At the r2SCAN+rVV10 level, rhombohedral InTa2S4 (R-3m, #166) shows a charge-current spin polarization Pj (majority spin positive) of 0.0 %, a √⟨v_F²⟩ of 4.28 10⁵ m/s, a minimum plasma frequency over all directions of 0.74 eV, a resistivity–MFP product of 19.9 10⁻¹⁶ Ω m², a ρλ along the best axis of 13.6 10⁻¹⁶ Ω m² and a ρλ figure of merit along the least favorable axis of 312.4 10⁻¹⁶ Ω m².

According to r2SCAN+rVV10, tetragonal CsAu2Zn2 (I4/mmm, #139) has a charge-current spin polarization Pj (majority spin positive) of 0.0 %, a √⟨v_F²⟩ of 8.88 10⁵ m/s, a minimum plasma frequency over all directions of 4.26 eV, a resistivity–MFP product of 19.3 10⁻¹⁶ Ω m², a ρλ along the best axis of 17.6 10⁻¹⁶ Ω m² and a ρλ figure of merit along the least favorable axis of 24.0 10⁻¹⁶ Ω m².

At the r2SCAN+rVV10 level, NaBa3N (P63/mmc) shows a charge-current spin polarization Pj (majority spin positive) of 0.0 %, a √⟨v_F²⟩ of 4.15 10⁵ m/s, a minimum plasma frequency over all directions of 2.39 eV, a resistivity–MFP product of 30.3 10⁻¹⁶ Ω m², a ρλ along the best axis of 27.7 10⁻¹⁶ Ω m² and a ρλ figure of merit along the least favorable axis of 37.4 10⁻¹⁶ Ω m².

At the DFT-r2SCAN level, orthorhombic La3Ru (Pnma, #62) shows a charge-current spin polarization Pj (majority spin positive) of 0.0 %, a minimum plasma frequency over all directions of 1.68 eV, a maximum plasma frequency over all directions of 1.86 eV, a resistivity–MFP product of 32.6 10⁻¹⁶ Ω m², a ρλ along the best axis of 28.6 10⁻¹⁶ Ω m² and a ρλ figure of merit along the least favorable axis of 35.8 10⁻¹⁶ Ω m².

According to DFT-r2SCAN, orthorhombic Nb2N (Pnnm, #58) has a charge-current spin polarization Pj (majority spin positive) of 0.0 %.

At the DFT-r2SCAN level, tetragonal Ru3Rh3Ge8 (I-4, #82) shows a charge-current spin polarization Pj (majority spin positive) of 0.0 %, a minimum plasma frequency over all directions of 1.68 eV, a maximum plasma frequency over all directions of 2.45 eV, a resistivity–MFP product of 32.1 10⁻¹⁶ Ω m², a ρλ along the best axis of 23.3 10⁻¹⁶ Ω m² and a ρλ figure of merit along the least favorable axis of 39.6 10⁻¹⁶ Ω m².

At the DFT-r2SCAN level, tetragonal BaNi2As2 (I4/mmm) shows a charge-current spin polarization Pj (majority spin positive) of 0.0 %, a minimum plasma frequency over all directions of 2.63 eV, a maximum plasma frequency over all directions of 5.25 eV, a resistivity–MFP product of 11.7 10⁻¹⁶ Ω m², a ρλ along the best axis of 8.9 10⁻¹⁶ Ω m² and a ρλ figure of merit along the least favorable axis of 31.3 10⁻¹⁶ Ω m².

At the r2SCAN+rVV10 level, tetragonal Mg2NiPtSb2 (P-4m2, #115) shows a charge-current spin polarization Pj (majority spin positive) of 0.0 %.

According to DFT-r2SCAN, CaPaPt2P2 (P-3m1) has a charge-current spin polarization Pj (majority spin positive) of -42 %, a minimum plasma frequency over all directions of 1.47 eV, a maximum plasma frequency over all directions of 1.86 eV, a resistivity–MFP product of 46.4 10⁻¹⁶ Ω m², a ρλ along the best axis of 42.2 10⁻¹⁶ Ω m² and a ρλ figure of merit along the least favorable axis of 57.8 10⁻¹⁶ Ω m².

According to r2SCAN+rVV10, tetragonal KPdH2 (P4/mmm, #123) has a charge-current spin polarization Pj (majority spin positive) of 0.0 %, a √⟨v_F²⟩ of 11.24 10⁵ m/s, a minimum plasma frequency over all directions of 1.57 eV, a resistivity–MFP product of 20.9 10⁻¹⁶ Ω m², a ρλ along the best axis of 14.6 10⁻¹⁶ Ω m² and a ρλ figure of merit along the least favorable axis of 146.6 10⁻¹⁶ Ω m².

According to DFT-r2SCAN, Cs2Au (Cmcm) has a charge-current spin polarization Pj (majority spin positive) of 0.0 %.

At the DFT-r2SCAN level, rhombohedral Zr3Rh4 (R-3, #148) shows a charge-current spin polarization Pj (majority spin positive) of 0.0 %, a minimum plasma frequency over all directions of 2.44 eV, a maximum plasma frequency over all directions of 2.61 eV, a resistivity–MFP product of 22.2 10⁻¹⁶ Ω m², a ρλ along the best axis of 21.1 10⁻¹⁶ Ω m² and a ρλ figure of merit along the least favorable axis of 22.8 10⁻¹⁶ Ω m².

According to r2SCAN+rVV10, Zr6P2O (C2/m) has a charge-current spin polarization Pj (majority spin positive) of 0.0 %, a √⟨v_F²⟩ of 3.27 10⁵ m/s, a minimum plasma frequency over all directions of 1.96 eV, a resistivity–MFP product of 21.5 10⁻¹⁶ Ω m², a ρλ along the best axis of 17.3 10⁻¹⁶ Ω m² and a ρλ figure of merit along the least favorable axis of 42.6 10⁻¹⁶ Ω m².

At the r2SCAN+rVV10 level, tetragonal Sr2Cu6P5 (I4/mmm, #139) shows a charge-current spin polarization Pj (majority spin positive) of 0.0 %, a √⟨v_F²⟩ of 5.56 10⁵ m/s, a minimum plasma frequency over all directions of 2.63 eV, a resistivity–MFP product of 29.8 10⁻¹⁶ Ω m², a ρλ along the best axis of 26.3 10⁻¹⁶ Ω m² and a ρλ figure of merit along the least favorable axis of 40.3 10⁻¹⁶ Ω m².

At the r2SCAN+rVV10 level, hexagonal PrRhSn (P-62m, #189) shows a charge-current spin polarization Pj (majority spin positive) of 0.0 %, a √⟨v_F²⟩ of 2.99 10⁵ m/s, a minimum plasma frequency over all directions of 2.63 eV, a resistivity–MFP product of 20.2 10⁻¹⁶ Ω m², a ρλ along the best axis of 15.0 10⁻¹⁶ Ω m² and a ρλ figure of merit along the least favorable axis of 24.5 10⁻¹⁶ Ω m².

According to DFT-r2SCAN, orthorhombic YIrB2 (Pnma, #62) has a charge-current spin polarization Pj (majority spin positive) of 0.0 %, a minimum plasma frequency over all directions of 1.06 eV, a maximum plasma frequency over all directions of 1.59 eV, a resistivity–MFP product of 85.4 10⁻¹⁶ Ω m², a ρλ along the best axis of 59.0 10⁻¹⁶ Ω m² and a ρλ figure of merit along the least favorable axis of 129.3 10⁻¹⁶ Ω m².

According to DFT-r2SCAN, orthorhombic YZn3 (Pnma, #62) has a charge-current spin polarization Pj (majority spin positive) of 0.0 %, a minimum plasma frequency over all directions of 3.19 eV, a maximum plasma frequency over all directions of 4.23 eV, a resistivity–MFP product of 17.7 10⁻¹⁶ Ω m², a ρλ along the best axis of 14.0 10⁻¹⁶ Ω m² and a ρλ figure of merit along the least favorable axis of 25.2 10⁻¹⁶ Ω m².

According to DFT-r2SCAN, Zr3As (I-4) has a charge-current spin polarization Pj (majority spin positive) of 0.0 %, a minimum plasma frequency over all directions of 1.35 eV, a maximum plasma frequency over all directions of 1.71 eV, a resistivity–MFP product of 45.0 10⁻¹⁶ Ω m², a ρλ along the best axis of 34.0 10⁻¹⁶ Ω m² and a ρλ figure of merit along the least favorable axis of 53.7 10⁻¹⁶ Ω m².

According to r2SCAN+rVV10, orthorhombic NdTmSbTe3 (Pmm2, #25) has a charge-current spin polarization Pj (majority spin positive) of 0.0 %, a √⟨v_F²⟩ of 14.33 10⁵ m/s, a minimum plasma frequency over all directions of 0.64 eV, a resistivity–MFP product of 29.5 10⁻¹⁶ Ω m², a ρλ along the best axis of 19.3 10⁻¹⁶ Ω m² and a maximum plasma frequency over all directions of 6.10 eV.

At the DFT-r2SCAN level, monoclinic Rb2Au2Cd (C2/c, #15) shows a charge-current spin polarization Pj (majority spin positive) of 0.0 %.

According to r2SCAN+rVV10, 1H-CaAlSi (P-6m2, #187) has a charge-current spin polarization Pj (majority spin positive) of 0.0 %, a √⟨v_F²⟩ of 7.13 10⁵ m/s, a minimum plasma frequency over all directions of 3.54 eV, a resistivity–MFP product of 18.9 10⁻¹⁶ Ω m², a ρλ along the best axis of 16.4 10⁻¹⁶ Ω m² and a ρλ figure of merit along the least favorable axis of 27.1 10⁻¹⁶ Ω m².

At the r2SCAN+rVV10 level, tetragonal Nb5Ni4P4 (I4/m, #87) shows a charge-current spin polarization Pj (majority spin positive) of 0.0 %, a √⟨v_F²⟩ of 2.69 10⁵ m/s, a minimum plasma frequency over all directions of 2.32 eV, a resistivity–MFP product of 23.6 10⁻¹⁶ Ω m², a ρλ along the best axis of 21.0 10⁻¹⁶ Ω m² and a ρλ figure of merit along the least favorable axis of 25.1 10⁻¹⁶ Ω m².

According to DFT-r2SCAN, orthorhombic Lu3Ir (Pnma, #62) has a charge-current spin polarization Pj (majority spin positive) of 0.0 %, a minimum plasma frequency over all directions of 2.07 eV, a maximum plasma frequency over all directions of 2.28 eV, a resistivity–MFP product of 29.1 10⁻¹⁶ Ω m², a ρλ along the best axis of 26.9 10⁻¹⁶ Ω m² and a ρλ figure of merit along the least favorable axis of 31.4 10⁻¹⁶ Ω m².

At the DFT-r2SCAN level, tetragonal BaNi2Ge2 (I4/mmm, #139) shows a charge-current spin polarization Pj (majority spin positive) of 0.0 %, a minimum plasma frequency over all directions of 3.21 eV, a maximum plasma frequency over all directions of 5.11 eV, a resistivity–MFP product of 13.8 10⁻¹⁶ Ω m², a ρλ along the best axis of 10.8 10⁻¹⁶ Ω m² and a ρλ figure of merit along the least favorable axis of 30.5 10⁻¹⁶ Ω m².

According to r2SCAN+rVV10, CsInSb (P4/nmm) has a charge-current spin polarization Pj (majority spin positive) of 0.0 %, a √⟨v_F²⟩ of 7.79 10⁵ m/s, a minimum plasma frequency over all directions of 0.61 eV, a resistivity–MFP product of 30.8 10⁻¹⁶ Ω m², a ρλ along the best axis of 21.0 10⁻¹⁶ Ω m² and a ρλ figure of merit along the least favorable axis of 530.3 10⁻¹⁶ Ω m².

At the DFT-r2SCAN level, SnTaS2 (P63/mmc) shows a charge-current spin polarization Pj (majority spin positive) of 0.0 %.

According to DFT-r2SCAN, orthorhombic Y4ScGaGe2 (Cmcm, #63) has a charge-current spin polarization Pj (majority spin positive) of 0.0 %, a minimum plasma frequency over all directions of 0.93 eV, a maximum plasma frequency over all directions of 1.05 eV, a resistivity–MFP product of 78.4 10⁻¹⁶ Ω m², a ρλ along the best axis of 70.0 10⁻¹⁶ Ω m² and a ρλ figure of merit along the least favorable axis of 91.9 10⁻¹⁶ Ω m².

At the r2SCAN+rVV10 level, NdIrPt2Be2 (Pmma) shows a charge-current spin polarization Pj (majority spin positive) of 0.0 %, a √⟨v_F²⟩ of 6.87 10⁵ m/s, a minimum plasma frequency over all directions of 3.52 eV, a resistivity–MFP product of 13.3 10⁻¹⁶ Ω m², a ρλ along the best axis of 7.4 10⁻¹⁶ Ω m² and a ρλ figure of merit along the least favorable axis of 23.3 10⁻¹⁶ Ω m².

At the DFT-PBEsol level, hexagonal BiNbS2 (P6_3/mmc, #194) shows a charge-current spin polarization Pj (majority spin positive) of 0.0 %.

At the r2SCAN+rVV10 level, Ta7B4C4 (Immm) shows a charge-current spin polarization Pj (majority spin positive) of 0.0 %, a √⟨v_F²⟩ of 6.08 10⁵ m/s, a minimum plasma frequency over all directions of 1.87 eV, a resistivity–MFP product of 20.4 10⁻¹⁶ Ω m², a ρλ along the best axis of 14.0 10⁻¹⁶ Ω m² and a ρλ figure of merit along the least favorable axis of 68.1 10⁻¹⁶ Ω m².

According to DFT-r2SCAN, PaGeSb (P4/nmm) has a charge-current spin polarization Pj (majority spin positive) of 0.0 %, a minimum plasma frequency over all directions of 2.35 eV, a maximum plasma frequency over all directions of 3.92 eV, a resistivity–MFP product of 21.0 10⁻¹⁶ Ω m², a ρλ along the best axis of 16.8 10⁻¹⁶ Ω m² and a ρλ figure of merit along the least favorable axis of 42.5 10⁻¹⁶ Ω m².

According to DFT-r2SCAN, cubic YB12 (Fm-3m, #225) has a charge-current spin polarization Pj (majority spin positive) of 0.0 %, a minimum plasma frequency over all directions of 5.32 eV, a maximum plasma frequency over all directions of 5.32 eV, a resistivity–MFP product of 18.6 10⁻¹⁶ Ω m², a ρλ along the best axis of 18.6 10⁻¹⁶ Ω m² and a ρλ figure of merit along the least favorable axis of 18.6 10⁻¹⁶ Ω m².